Calculated properties

We ran LDA on cubic K2HfWO6 (space group #225) and found that its cell volume is 499.2 Å³ and its number of formula units Z is 4. When orthorhombic Mg2Pd10H (space group #35) is calculated with r2SCAN, the cell volume V is 423.0 Å³ and the number of formula units Z is 2. We ran PBEsol on Gd6UO12 (space group R-3) and found that its volume of the conventional unit cell (hexagonal axes) is 818.8 Å³ and its number of atoms in the cell is 57. When Tl4Cu3F10 (space group I4/mmm) is calculated with r2SCAN, the volume of the conventional unit cell is 512.0 Å³ and the number of atoms in the cell is 34. We ran revPBE on FeNiO2 (space group C2/m) and found that its volume of the conventional unit cell (8 atoms) is 78.26 Å³. When LiGa2 (space group Fm-3m) is calculated with PBE, the unit-cell volume (12 atoms) is 215.4 Å³. When monoclinic BiThTe2 (space group #12) is calculated with r²SCAN+rVV10, the unit cell volume (Z = 4) is 574.6 Å³ and the volume per atom is 35.91 Å³. When orthorhombic Y3Cu4Si4 (space group #71) is calculated with r2SCAN, the unit cell volume is 368.4 Å³ and the number of formula units Z is 2. When trigonal ZnGeTe2 (space group #156) is calculated with vdW-DF3-opt1, the cell volume V (Z = 1) is 111.7 Å³ and the volume per atom is 27.93 Å³. When rhombohedral Be2Cd3Se5 (space group #160) is calculated with rev-vdW-DF2, the unit cell volume (hexagonal axes) is 722.5 Å³ and the number of atoms in the cell is 30. We ran r2SCAN on hexagonal Ag3ScF6 (space group #182) and found that its cell volume is 305.4 Å³, its number of atoms in the cell is 20 and its volume per atom is 15.27 Å³. We ran r2SCAN on monoclinic ZnSe (space group #8) and found that its volume of the unit cell (12 atoms) is 273.0 Å³. We ran TM on rhombohedral CsRb2Ag3As2 (space group #166) and found that its volume of the unit cell (hexagonal axes, 24 atoms) is 704.6 Å³. We ran r2SCAN on trigonal Ca3Mg3Sb4 (space group #156) and found that its unit cell volume (10 atoms) is 299.8 Å³. We ran PBEsol on tetragonal Zn2SnSiAs4 (space group #82) and found that its cell volume V is 369.5 Å³ and its number of atoms in the cell is 16. When hexagonal LaPtPb (space group #189) is calculated with r²SCAN+rVV10, the cell volume (Z = 3) is 221.0 Å³ and the volume per atom is 24.56 Å³. When hexagonal Hf2TiPt3Zn3 (space group #194) is calculated with r2SCAN, the unit cell volume is 288.4 Å³ and the number of formula units Z is 2. When C15 LaNi2 (space group #227) is calculated with HSEsol, the cell volume is 377.3 Å³ and the number of formula units Z is 8. We ran r2SCAN on cubic RuTe2 and found that its conventional cell volume is 267.1 Å³, its number of atoms in the cell is 12 and its volume per atom is 22.25 Å³. We ran r2SCAN on PbGa2O4 (space group Ama2) and found that its unit cell volume (Z = 4) is 424.2 Å³. When In2AlPSb2 (space group I-4m2) is calculated with r2SCAN, the volume of the conventional unit cell (12 atoms) is 359.4 Å³. When monoclinic Rb2YScTe4 (space group #10) is calculated with r²SCAN+rVV10, the cell volume (Z = 1) is 281.9 Å³. We ran r²SCAN+D3(BJ)-ATM on monoclinic InAlTeS2 (space group #8) and found that its cell volume (Z = 4) is 512.5 Å³. When tetragonal SnGe7 (space group #121) is calculated with LDA, the cell volume is 305.3 Å³ and the number of formula units Z is 2.